Calculated properties

[r2SCAN shifted to the HSE06 gap] Cu₂HfTe₂S [C2/m]: refractive index at 589 nm (along b) = 3.65, refractive index at 589 nm (at 22° from a) = 3.65, refractive index at 589 nm (at 13° from c) = 4.14
[r2SCAN shifted to the HSE06 gap] BaPu(AsO₄)₂ [C2/m]: refractive index at 589 nm (along b) = 1.74, refractive index at 589 nm (at 20° from a) = 1.76, refractive index at 589 nm (at 24° from c) = 1.81
[r2SCAN shifted to the HSE06 gap] Lu2PoO2 [I4/mmm]: refractive index at 589 nm (across c) = 3.49, refractive index at 589 nm (along c) = 2.63
[r2SCAN+rVV10 shifted to the HSE06 gap] C₆H₁₀N₃O₆PZn [P1̄]: refractive index at 589 nm (at 40° from b) = 1.58, refractive index at 589 nm (at 49° from c) = 1.68, refractive index at 589 nm (at 34° from a) = 1.72
[r2SCAN shifted to the HSE06 gap] LaP5 [P21/m]: refractive index at 589 nm (at 28° from a) = 3.76, refractive index at 589 nm (at 42° from c) = 3.83, refractive index at 589 nm (along b) = 3.83
[r2SCAN+rVV10 shifted to the HSE06 gap] rubidium gadolinium telluride (RbGdTe₄) [P4/nbm]: refractive index at 589 nm (across c) = 4.46, refractive index at 589 nm (along c) = 2.53
[r2SCAN shifted to the HSE06 gap] cesium sodium cerium oxide (Cs₂Na₂CeO₄) [C2/m]: refractive index at 589 nm (at 11° from c) = 1.85, refractive index at 589 nm (along b) = 1.92, refractive index at 589 nm (at 31° from a) = 1.93
[r2SCAN+rVV10 shifted to the HSE06 gap] cesium lithium hafnium selenide (CsLiHfSe₃) [P2₁/m]: refractive index at 589 nm (at 16° from a) = 2.44, refractive index at 589 nm (at 39° from c) = 2.66, refractive index at 589 nm (along b) = 3.01